Compound, Space group, Method, ρ [g cm⁻³], Mean nearest-neighbor separation [Å], Unit-cell edge length a [Å], c-axis length [Å], ⟨d⟩ from the Ni site to its 12 NNs [Å]
Mg1 Ni8, I4/mmm, r2SCAN, 8.245, 2.436, 7.515, 3.522, 2.496